Computed values

formula, space group, theory, result, experiment
TbPtGe2, "Immm, No. 71", r²SCAN, volumetric mass density 10.72 g/cm³; energy relative to the most stable decomposition products -23 meV/atom; Fermi-level density of states 0.26 per eV per atom, -
LaRuBH, "P4/nmm, No. 129", r²SCAN, volumetric mass density 6.65 g/cm³; energy relative to the most stable decomposition products 51 meV/atom; cohesive energy per atom 5.28 eV per atom; Fermi-level density of states 0.42 per eV per atom, -
KB2PO6, "Ama2, No. 40", r²SCAN, volumetric mass density 2.81 g/cm³; energy relative to the most stable decomposition products 62 meV/atom; cohesive energy per atom 5.82 eV per atom, -
BeF2, P6222, r²SCAN, volumetric mass density 2.15 g/cm³; energy relative to the most stable decomposition products 10 meV/atom; cohesive energy per atom 5.34 eV per atom, BeF2 (amorphous): density 1.986 g/cm³ (298 K); BeF2 (cristobalite): cohesive energy 4.94 eV per atom
Li3Mg2CuTl, "R3m, No. 160", r²SCAN, volumetric mass density 4.52 g/cm³; energy relative to the most stable decomposition products 73 meV/atom; cohesive energy per atom 2.13 eV per atom; Fermi-level density of states 0.29 per eV per atom, -
Cu5Ti2I13, "P1, No. 1", r2SCAN+rVV10, volumetric mass density 5.48 g/cm³; cohesive energy per atom 2.95 eV per atom, -
CsZnF3, "P63/mmc, No. 194", r²SCAN, volumetric mass density 4.72 g/cm³; energy relative to the most stable decomposition products 18 meV/atom; cohesive energy per atom 3.73 eV per atom, -
SrPt3P, "P4/nmm, No. 129", r²SCAN, volumetric mass density 12.68 g/cm³; energy relative to the most stable decomposition products -31 meV/atom; cohesive energy per atom 5.38 eV per atom; Fermi-level density of states 0.44 per eV per atom, -
LiCo2P2, "I4/mmm, No. 139", PBEsol, volumetric mass density 5.11 g/cm³; Fermi-level density of states 0.62 per eV per atom, -
K2SnS3, "C2/m, No. 12", r²SCAN, volumetric mass density 2.64 g/cm³; energy relative to the most stable decomposition products 5 meV/atom; cohesive energy per atom 3.40 eV per atom, -
ScCuSi, Pnma, r2SCAN+rVV10, volumetric mass density 4.90 g/cm³; energy relative to the most stable decomposition products -41 meV/atom; cohesive energy per atom 5.09 eV per atom; Fermi-level density of states 0.30 per eV per atom, "density 4.81 g/cm³ (TiNiSi type, X-ray density, X-ray diffraction)"
Sr2PbSe3, "I4/mmm, No. 139", r2SCAN+rVV10, volumetric mass density 5.73 g/cm³; energy relative to the most stable decomposition products 4 meV/atom; cohesive energy per atom 4.33 eV per atom, -